First-principles data

According to r2SCAN meta-GGA, LaMg9Ag3 (C2/m) has a conventional cell volume (26 atoms) of 567.1 Å³.
At the r2SCAN meta-GGA level, TiNbSi (P-62m) shows a unit-cell volume of 142.5 Å³ and a number of atoms in the cell of 9.
According to DFT (PBE), CuGa4 (Im-3m) has a conventional cell volume (Z = 2) of 192.8 Å³.
At the DFT (PBEsol) level, NaBiTi2O6 (NBT) (P4mm) shows a unit cell volume of 122.0 Å³ and a number of formula units Z of 1.
At the optB88-vdW level, niobium tin carbide MAX phase shows a volume of the conventional unit cell of 128.6 Å³, a number of atoms in the cell of 8 and a volume per atom of 16.08 Å³.
According to PET-OMat-S (machine-learned potential), Pb2CaNSb (P4/mmm) has a cell volume V (Z = 1) of 126.8 Å³.
According to DFT (PBEsol), TiHfSiGe (Pmmm) has a volume of the conventional unit cell of 130.9 Å³ and a number of atoms in the cell of 8.
According to r²SCAN+SOC, Al4NP2Sb (P3m1) has a unit-cell volume of 157.6 Å³ and a number of atoms in the cell of 8.
According to r²SCAN+D3(BJ), Mo4SSe7 (Pm) has a unit cell volume (12 atoms) of 241.8 Å³ and a volume per atom of 20.15 Å³.
According to r²SCAN+U, NaCrTc2O6 (R3) has a unit cell volume (hexagonal axes) of 327.3 Å³ and a number of formula units Z of 3.
According to PET-OMAD-S (machine-learned potential), hexagonal vanadium diboride has a volume of the unit cell of 22.99 Å³, a number of formula units Z of 1 and a volume per atom of 7.662 Å³.
According to MACE-MPA-0 (machine-learned potential), BaScCoO6 (P312) has a cell volume (9 atoms) of 132.1 Å³ and a volume per atom of 14.68 Å³.
According to r²SCAN+D3(BJ), MgHg4Te5 (I-4m2) has a volume of the unit cell (20 atoms) of 690.1 Å³ and a volume per atom of 34.51 Å³.
At the PET-OMat-S (machine-learned potential) level, VTaO4 (Cmmm) shows a unit-cell volume of 138.4 Å³ and a number of atoms in the cell of 12.
At the r²SCAN+D3(BJ)-ATM level, In2BiSbS6 (Pmn21) shows a unit cell volume (20 atoms) of 478.8 Å³ and a volume per atom of 23.94 Å³.
At the SevenNet-l3i5 (machine-learned potential) level, Pb2SnTiO6 (Pmm2) shows a unit-cell volume of 149.4 Å³ and a number of atoms in the cell of 10.